First-principles data

In3GaN4 in R-3m was studied in HSE06, where its conventional cell volume (hexagonal axes) equals 281.0 Å³ and its number of formula units Z equals 3.
Within rVV10, Ge2SSeTe2 in P3m1 is found to have a unit cell volume of 157.8 Å³, a number of formula units Z of 1 and a volume per atom of 26.31 Å³.
Within r2SCAN, KSc21Zr4As20Te10 in C2/m is found to have a cell volume of 2854 Å³ and a number of atoms in the cell of 112.
Within rMS-RPBEl, RuAl5 in P4/mmm is found to have a cell volume V of 94.25 Å³, a number of atoms in the cell of 6 and a volume per atom of 15.71 Å³.
Within optB88-vdW, ordered Cd0.25Hg0.25Zn0.5S in P3m1 is found to have a cell volume (8 atoms) of 187.3 Å³.
Within PBEsol, In3AlP2As2 in Cmm2 is found to have a volume of the conventional unit cell (16 atoms) of 405.1 Å³.
Within r2SCAN+rVV10, Rb2Ag2SeS in Amm2 is found to have a cell volume V of 399.8 Å³, a number of formula units Z of 2 and a volume per atom of 33.32 Å³.
Within r2SCAN+rVV10, BiGeTe2 in R-3m is found to have a volume of the unit cell (hexagonal axes, 12 atoms) of 349.8 Å³ and a volume per atom of 29.15 Å³.
sodium monosulfide in P6_3/mmc was studied in r2SCAN, where its unit-cell volume equals 120.5 Å³ and its number of atoms in the cell equals 6.
Within PET-OMat-S (machine-learned potential), NaBeAs in P4/nmm is found to have a cell volume V (6 atoms) of 105.5 Å³.
Within r2SCAN, Ca5GaAl2 in I4/mcm is found to have a unit cell volume of 975.0 Å³ and a number of atoms in the cell of 32.
NaBa2PuO6 in Fm-3m was studied in r2SCAN, where its volume of the conventional unit cell (Z = 4) equals 618.8 Å³.
Within PBEsol, ScCuAg in I4mm is found to have a volume of the conventional unit cell (Z = 2) of 97.78 Å³.
TbInS2 in C2/m was studied in PBEsol, where its unit-cell volume (8 atoms) equals 196.0 Å³ and its volume per atom equals 24.50 Å³.
Hf2C in Fd-3m was studied in PET-MAD-S 1.6 (machine-learned potential), where its unit cell volume equals 785.6 Å³ and its number of formula units Z equals 16.
PbSi4C in P3m1 was studied in LDA, where its unit cell volume (Z = 2) equals 213.1 Å³.